Formula & Symmetry & Theory & Result \\
\hline
Cs1 In1 O6 Zr2 & P$\bar{1}$ & DFT-r2SCAN & volume of the conventional unit cell 347.8 Å³; number of atoms in the cell 20 \\
C7 S14 Sc3 Ta11 Tl1 & R3 & DFT-r2SCAN & conventional cell volume (hexagonal axes, 108 atoms) 2161 Å³; volume per atom 20.01 Å³ \\
C4 Nb1 Ta4 & I4/m & DFT-PBEsol & conventional cell volume 215.3 Å³; number of formula units Z 2 \\
Bi2 Cu4 Li1 P1 & P4/mmm & DFT-PBEsol & conventional cell volume (8 atoms) 165.5 Å³; volume per atom 20.68 Å³ \\
Ga2ScInO6 & P1 & SevenNet-0 (machine-learned potential) & cell volume V (Z = 2) 249.6 Å³; volume per atom 12.48 Å³ \\
AlGa2N2P & I-4m2 & SevenNet-0 (machine-learned potential) & cell volume (12 atoms) 170.3 Å³ \\
Cl32 Ge1 Li24 Mn3 & I4/mmm & r²SCAN+U & unit-cell volume 2197 Å³; number of atoms in the cell 120 \\
Mn3 Ni1 Y2 & R$\bar{3}$m & DFT-r2SCAN & conventional cell volume (hexagonal axes) 333.5 Å³; number of atoms in the cell 18; volume per atom 18.53 Å³ \\